Computed values

With r2SCAN+rVV10 with HSE06 band edges, we obtain for a BaF2(111)/ScAl3N4(010) [wurtzite (11-20)] junction an E_v(BaF2) - E_v(ScAl3N4) of -4.39 eV and an E_c(BaF2) - E_c(ScAl3N4) of -0.596 eV.
With r2SCAN+rVV10 with HSE06 band edges, we obtain for a SmSF(001)/Th3N4(0001) junction (remark: 4f levels left out) an E_v(SmSF) - E_v(Th3N4) of -1.58 eV and an E_c(SmSF) - E_c(Th3N4) of -1.78 eV.
Calculations on a SrO2(001)/NaI(100) junction with r2SCAN+rVV10 with HSE06 band edges yield an E_v(SrO2) - E_v(NaI) of -0.24 eV and an E_c(SrO2) - E_c(NaI) of -0.01 eV.
With r2SCAN+rVV10 with HSE06 band edges, we obtain for a Dy2O3(110)/tetragonal ZrO2(100) junction (remark: 4f levels left out) an E_v(Dy2O3) - E_v(ZrO2) of -0.101 eV and an E_c(Dy2O3) - E_c(ZrO2) of -0.301 eV.
Calculations on a Ba3P2O8(0001)/InGaO3(0001) junction with r2SCAN+rVV10 with HSE06 band edges yield an E_v(Ba3P2O8) - E_v(InGaO3) of 2.82 eV and an E_c(Ba3P2O8) - E_c(InGaO3) of 6.58 eV.
Calculations on R-3m B6O(01-12) on Fm-3m MnS(100) with r2SCAN+rVV10 with HSE06 band edges yield an E_v(B6O) - E_v(MnS) of 0.34 eV and an E_c(B6O) - E_c(MnS) of 0.32 eV.
With r2SCAN+rVV10 with HSE06 band edges, we obtain for an AlPO4(0001)/SnS2(0001) junction an E_v(AlPO4) - E_v(SnS2) of -0.93 eV and an E_c(AlPO4) - E_c(SnS2) of 4.62 eV.
Calculations on a BiSe2(100)/Ge(100) junction with r2SCAN+rVV10 with HSE06 band edges yield an E_v(BiSe2) - E_v(Ge) of -0.500 eV and an E_c(BiSe2) - E_c(Ge) of -0.227 eV.
With r2SCAN+rVV10 with HSE06 band edges, we obtain for a TeO3(11-20)/Rb2TeCl6(110) junction an E_v(TeO3) - E_v(Rb2TeCl6) of -1.67 eV and an E_c(TeO3) - E_c(Rb2TeCl6) of -1.60 eV.
With r2SCAN+rVV10 with HSE06 band edges, we obtain for a cubic ZnS(110)/Lu2Sn2O7(110) junction an E_v(ZnS) - E_v(Lu2Sn2O7) of 1.57 eV and an E_c(ZnS) - E_c(Lu2Sn2O7) of 0.52 eV.
Calculations on a BeSe(110)/CuCl(110) junction with HSE06 (remark: not checked against measurements) yield an E_v(BeSe) - E_v(CuCl) of -0.28 eV and an E_c(BeSe) - E_c(CuCl) of 0.70 eV.
Calculations on a CuInO2(11-20)/SrCN2(01-12) junction with r2SCAN+rVV10 with HSE06 band edges yield an E_v(CuInO2) - E_v(SrCN2) of 0.90 eV and an E_c(CuInO2) - E_c(SrCN2) of -1.82 eV.
Calculations on a CdSnP2(110)/rhombohedral MoS2(0001) junction with r2SCAN+rVV10 with HSE06 band edges yield an E_v(CdSnP2) - E_v(MoS2) of 0.07 eV and an E_c(CdSnP2) - E_c(MoS2) of -0.14 eV.
With r2SCAN+rVV10 with HSE06 band edges, we obtain for a hexagonal GaN(10-10)/CaSb2O6(11-20) junction, lattice match 2 an E_v(GaN) - E_v(CaSb2O6) of 1.91 eV and an E_c(GaN) - E_c(CaSb2O6) of 0.307 eV.
With r2SCAN+rVV10 with HSE06 band edges, we obtain for Fm-3m RbF(100) on P-4m2 AlInP2(001) [zincblende (100)] an E_v(RbF) - E_v(AlInP2) of -4.16 eV and an E_c(RbF) - E_c(AlInP2) of 1.40 eV.
With r2SCAN+rVV10 with HSE06 band edges, we obtain for a Mg2V2O7(01-1)/TlInS2(0001) junction an E_v(Mg2V2O7) - E_v(TlInS2) of -3.76 eV and an E_c(Mg2V2O7) - E_c(TlInS2) of -0.32 eV.
Calculations on a KMgF3(100)/Cu2ZnSnS4(001) junction, lattice match 2 with r2SCAN+rVV10 with HSE06 band edges yield an E_v(KMgF3) - E_v(Cu2ZnSnS4) of -3.98 eV and an E_c(KMgF3) - E_c(Cu2ZnSnS4) of 4.49 eV.
With r2SCAN+rVV10 with HSE06 band edges, we obtain for Cc Ga2Se3(010) on Fm-3m Mg2Si(110) an E_v(Ga2Se3) - E_v(Mg2Si) of -1.07 eV and an E_c(Ga2Se3) - E_c(Mg2Si) of 0.44 eV.
Calculations on a PbS(100)/cubic SrZrO3(100) junction with r2SCAN+rVV10 with HSE06 band edges yield an E_v(PbS) - E_v(SrZrO3) of 1.99 eV.
With r2SCAN+rVV10 with HSE06 band edges, we obtain for an Ag3PS4(010)/BaF2(111) junction an E_v(Ag3PS4) - E_v(BaF2) of 3.31 eV and an E_c(Ag3PS4) - E_c(BaF2) of -3.23 eV.
With r2SCAN+rVV10 with HSE06 band edges, we obtain for a Zr3GeO8(101)/NiSi3P4(101) junction, lattice match 3 an E_v(Zr3GeO8) - E_v(NiSi3P4) of -3.56 eV and an E_c(Zr3GeO8) - E_c(NiSi3P4) of 1.24 eV.
Calculations on a CaAgAs(10-10)/Y3TaO7(110) junction with r2SCAN+rVV10 with HSE06 band edges yield an E_v(CaAgAs) - E_v(Y3TaO7) of 4.07 eV.
Calculations on an InP(110)/As2Te3(201) junction with r2SCAN+rVV10 with HSE06 band edges yield an E_v(InP) - E_v(As2Te3) of -0.42 eV and an E_c(InP) - E_c(As2Te3) of 0.29 eV.
With r2SCAN+rVV10 with HSE06 band edges, we obtain for P-3m1 SrMg2Sb2(0001) on I-42m Ag2BaGeS4(100) an E_v(SrMg2Sb2) - E_v(Ag2BaGeS4) of 1.54 eV and an E_c(SrMg2Sb2) - E_c(Ag2BaGeS4) of 1.21 eV.